Within r2SCAN+U, with faces that a learned potential relaxed and DFT didn't, K2CuCrF6 [Fm-3m, No. 225] is found to have an E_form of a 5 nm particle from MLFF-relaxed slabs not re-relaxed in DFT of -2.689 eV per atom. Within r2SCAN, with faces that a learned potential relaxed and DFT didn't, Sc2Fe2I [P63/mmc, No. 194] (face: (0 0 1)) is found to have an E_form of a 5 nm particle from MLFF-relaxed slabs not re-relaxed in DFT of -0.166 eV per atom. Within r2SCAN+rVV10, with faces that a learned potential relaxed and DFT didn't, Sr3Bi2O [Pbam] is found to have an E_form of a 5 nm particle from MLFF-relaxed slabs not re-relaxed in DFT of -1.483 eV per atom.